DFT results

rhombohedral Al$_2$Pt$_3$Mg$_2$ (space group R$\bar{3}$m) by DFT (r2SCAN) → Im ε$_{inter}$ at ħω = 3 eV 8.2, Im ε$_{inter}$ at ħω = 5 eV 5.6
hexagonal Bi$_5$TiLa$_3$ (space group P6$_3$/mcm) by r2SCAN+rVV10 → Im ε$_{inter}$ at ħω = 3 eV 15, Im ε$_{inter}$ at ħω = 5 eV 8.9
Sr2PtZn3Al4 (space group P-4m2) by DFT (r2SCAN) → Im ε$_{inter}$ at ħω = 3 eV 9.9, Im ε$_{inter}$ at ħω = 5 eV 5.0
Sr2Pd6GaGe (space group C2/m) by DFT (r2SCAN) → Im ε$_{inter}$ at ħω = 3 eV 11, Im ε$_{inter}$ at ħω = 5 eV 4.0
monoclinic Ni$_2$Y$_2$Si$_2$C (space group C2/m) by DFT (r2SCAN) → Im ε$_{inter}$ at ħω = 0.5 eV 52, Im ε$_{inter}$ at ħω = 0.75 eV 33, Im ε$_{inter}$ at ħω = 1 eV 25, Im ε$_{inter}$ at ħω = 1.25 eV 20, Im ε$_{inter}$ at ħω = 1.5 eV 14, Im ε$_{inter}$ at ħω = 2 eV 12
rhombohedral RhCa$_2$P (space group R3m) by r2SCAN+rVV10 → Im ε$_{inter}$ at ħω = 3 eV 5.4, Im ε$_{inter}$ at ħω = 5 eV 3.1
monoclinic GaZnSc$_4$ (space group P2$_1$/m) by DFT (r2SCAN) → Im ε$_{inter}$ at ħω = 0.5 eV 40, Im ε$_{inter}$ at ħω = 0.75 eV 34, Im ε$_{inter}$ at ħω = 1 eV 35, Im ε$_{inter}$ at ħω = 1.25 eV 34, Im ε$_{inter}$ at ħω = 1.5 eV 25, Im ε$_{inter}$ at ħω = 2 eV 17
cubic Os$_2$Pu (space group Fd$\bar{3}$m) by DFT (r2SCAN) → Im ε$_{inter}$ at ħω = 3 eV 19, Im ε$_{inter}$ at ħω = 5 eV 11
cubic Zn$_2$PtMn (space group Fm$\bar{3}$m) by DFT (r2SCAN) → Im ε$_{inter}$ at ħω = 0.5 eV 27, Im ε$_{inter}$ at ħω = 0.75 eV 18, Im ε$_{inter}$ at ħω = 1 eV 8.4, Im ε$_{inter}$ at ħω = 1.25 eV 8.0, Im ε$_{inter}$ at ħω = 1.5 eV 8.6, Im ε$_{inter}$ at ħω = 2 eV 9.6
hexagonal TiZrAsP (space group P6$_3$mc) by DFT (r2SCAN) → Im ε$_{inter}$ at ħω = 0.5 eV 50, Im ε$_{inter}$ at ħω = 0.75 eV 42, Im ε$_{inter}$ at ħω = 1 eV 34, Im ε$_{inter}$ at ħω = 1.25 eV 27, Im ε$_{inter}$ at ħω = 1.5 eV 22, Im ε$_{inter}$ at ħω = 2 eV 19
Y3RhGa3Ge2 (space group P-62m) by DFT (r2SCAN) → Im ε$_{inter}$ at ħω = 0.5 eV 13, Im ε$_{inter}$ at ħω = 0.75 eV 11, Im ε$_{inter}$ at ħω = 1 eV 8.5, Im ε$_{inter}$ at ħω = 1.25 eV 18, Im ε$_{inter}$ at ħω = 1.5 eV 23, Im ε$_{inter}$ at ħω = 2 eV 20
PrAuGe (space group P63mc) by DFT (r2SCAN) → Im ε$_{inter}$ at ħω = 0.5 eV 12, Im ε$_{inter}$ at ħω = 0.75 eV 6.9, Im ε$_{inter}$ at ħω = 1 eV 15, Im ε$_{inter}$ at ħω = 1.25 eV 57, Im ε$_{inter}$ at ħω = 1.5 eV 33, Im ε$_{inter}$ at ħω = 2 eV 18
cubic W$_4$GaS$_8$ (space group F$\bar{4}$3m) by DFT (r2SCAN) → Im ε$_{inter}$ at ħω = 3 eV 11, Im ε$_{inter}$ at ħω = 5 eV 11
monoclinic Au$_5$Ge$_2$Sb$_2$ (space group C2/m) by DFT (r2SCAN) → Im ε$_{inter}$ at ħω = 3 eV 11, Im ε$_{inter}$ at ħω = 5 eV 6.8
Sc3MgAu2 (space group Pmc21) by DFT (r2SCAN) → Im ε$_{inter}$ at ħω = 3 eV 12, Im ε$_{inter}$ at ħω = 5 eV 7.9
cubic ZnMgBa$_2$ (space group Fm$\bar{3}$m) by DFT (r2SCAN) → Im ε$_{inter}$ at ħω = 0.5 eV 32, Im ε$_{inter}$ at ħω = 0.75 eV 32, Im ε$_{inter}$ at ħω = 1 eV 24, Im ε$_{inter}$ at ħω = 1.25 eV 12, Im ε$_{inter}$ at ħω = 1.5 eV 9.0, Im ε$_{inter}$ at ħω = 2 eV 14
orthorhombic IrLa$_2$ (space group Pnma) by DFT (r2SCAN) → Im ε$_{inter}$ at ħω = 3 eV 12, Im ε$_{inter}$ at ħω = 5 eV 8.4
tetragonal Zn$_4$Au$_3$CuLa$_2$ (space group P$\bar{4}$m2) by DFT (r2SCAN) → Im ε$_{inter}$ at ħω = 0.5 eV 106, Im ε$_{inter}$ at ħω = 0.75 eV 62, Im ε$_{inter}$ at ħω = 1 eV 38, Im ε$_{inter}$ at ħω = 1.25 eV 25, Im ε$_{inter}$ at ħω = 1.5 eV 19, Im ε$_{inter}$ at ħω = 2 eV 11
trigonal Au$_2$YLaSi$_2$ (space group P$\bar{3}$m1) by DFT (r2SCAN) → Im ε$_{inter}$ at ħω = 3 eV 10, Im ε$_{inter}$ at ħω = 5 eV 9.0
hexagonal TaSnTe$_2$ (space group P$\bar{6}$m2) by r2SCAN+rVV10 → Im ε$_{inter}$ at ħω = 3 eV 10, Im ε$_{inter}$ at ħω = 5 eV 12
tetragonal NiLaSi$_3$ (space group I4mm) by DFT (r2SCAN) → Im ε$_{inter}$ at ħω = 3 eV 19, Im ε$_{inter}$ at ħω = 5 eV 11
tetragonal SnNbRu$_2$ (space group I4/mmm) by DFT (r2SCAN) → Im ε$_{inter}$ at ħω = 3 eV 34, Im ε$_{inter}$ at ħω = 5 eV 11
hexagonal Pd$_2$Mg$_3$La (space group P6/mmm) by DFT (r2SCAN) → Im ε$_{inter}$ at ħω = 0.5 eV 129, Im ε$_{inter}$ at ħω = 0.75 eV 60, Im ε$_{inter}$ at ħω = 1 eV 36, Im ε$_{inter}$ at ħω = 1.25 eV 26, Im ε$_{inter}$ at ħω = 1.5 eV 18, Im ε$_{inter}$ at ħω = 2 eV 10
orthorhombic Zn$_3$Ag$_4$Zr$_2$ (space group Fmmm) by DFT (r2SCAN) → Im ε$_{inter}$ at ħω = 0.5 eV 81, Im ε$_{inter}$ at ħω = 0.75 eV 67, Im ε$_{inter}$ at ħω = 1 eV 39, Im ε$_{inter}$ at ħω = 1.25 eV 28, Im ε$_{inter}$ at ħω = 1.5 eV 27, Im ε$_{inter}$ at ħω = 2 eV 16
tetragonal Al$_2$CuPd$_6$ (space group P4$_2$/mnm) by DFT (r2SCAN) → Im ε$_{inter}$ at ħω = 3 eV 9.1, Im ε$_{inter}$ at ħω = 5 eV 5.6
hexagonal GaPtCa (space group P6$_3$/mmc) by DFT (r2SCAN) → Im ε$_{inter}$ at ħω = 0.5 eV 26, Im ε$_{inter}$ at ħω = 0.75 eV 8.5, Im ε$_{inter}$ at ħω = 1 eV 5.5, Im ε$_{inter}$ at ħω = 1.25 eV 5.3, Im ε$_{inter}$ at ħω = 1.5 eV 13, Im ε$_{inter}$ at ħω = 2 eV 12
La6AgIn5 (space group Cmmm) by DFT (r2SCAN) → Im ε$_{inter}$ at ħω = 3 eV 10, Im ε$_{inter}$ at ħω = 5 eV 5.3
monoclinic ZrTeSe$_2$ (space group P2$_1$/m) by r2SCAN+rVV10 → Im ε$_{inter}$ at ħω = 3 eV 11, Im ε$_{inter}$ at ħω = 5 eV 9.5
monoclinic Sn$_2$AuAg (space group P2$_1$/m) by DFT (r2SCAN) → Im ε$_{inter}$ at ħω = 0.5 eV 121, Im ε$_{inter}$ at ħω = 0.75 eV 85, Im ε$_{inter}$ at ħω = 1 eV 58, Im ε$_{inter}$ at ħω = 1.25 eV 42, Im ε$_{inter}$ at ħω = 1.5 eV 34, Im ε$_{inter}$ at ħω = 2 eV 24
tetragonal AgSc$_2$YO (space group P4/mmm) by DFT (r2SCAN) → Im ε$_{inter}$ at ħω = 3 eV 7.5, Im ε$_{inter}$ at ħω = 5 eV 7.3
monoclinic NiSbP (space group P2$_1$/c) by DFT (r2SCAN) → Im ε$_{inter}$ at ħω = 0.5 eV 32, Im ε$_{inter}$ at ħω = 0.75 eV 21, Im ε$_{inter}$ at ħω = 1 eV 20, Im ε$_{inter}$ at ħω = 1.25 eV 25, Im ε$_{inter}$ at ħω = 1.5 eV 27, Im ε$_{inter}$ at ħω = 2 eV 34
ScRhCuZn (space group I-4m2) by DFT (r2SCAN) → Im ε$_{inter}$ at ħω = 3 eV 15, Im ε$_{inter}$ at ħω = 5 eV 8.9